Computed values

Task: estimate the DFT (r2SCAN) result for Na3InThO5 in Cm.
Answer: volume of the unit cell (20 atoms) 273.4 Å³

Q: What does DFT-PBEsol give for Sc3Sb2Te in C2/c?
A: The volume of the unit cell is 588.0 Å³, the number of formula units Z is 4 and the volume per atom is 24.50 Å³.

Q: What does hybrid DFT (HSE06) give for Ti2Ir3CuSi4 in P-4m2?
A: The volume of the unit cell is 145.9 Å³, the number of formula units Z is 1 and the volume per atom is 14.59 Å³.

Task: estimate the DFT (r2SCAN) result for Ag9In2Ga in P4/mmm.
Answer: volume of the unit cell (12 atoms) 214.6 Å³